crystal & symmetry & system & functional & result & measured \\
\hline
NpP & Fm-3m & - & WC & density of states within about 0.2 eV of the Fermi level 3.228 states/eV per atom; mean Fermi velocity 0.944 10⁵ m/s; spin polarisation near the Fermi level 87.00 %; largest spin moment on one atom 3.218 μB & ordered moment 1.8 μB (NaCl type, for Np, smaller of two moments in 3+3- structure) \\
Cu2IrHg & P4/mmm & on the lattice of Cu2IrZn & HSE06 & density of states within about 0.2 eV of the Fermi level 0.347 states/eV per atom; mean Fermi velocity 6.625 10⁵ m/s & - \\
LaAu2ZnGa & I-4m2 & - & OFR2 & density of states within about 0.2 eV of the Fermi level 0.637 states/eV per atom & - \\
silver zinc lead telluride (Ag2ZnPbTe4) & I-42m, no. 121 & at 2 GPa & HSE06 & density of states within about 0.2 eV of the Fermi level 0.078 states/eV per atom & - \\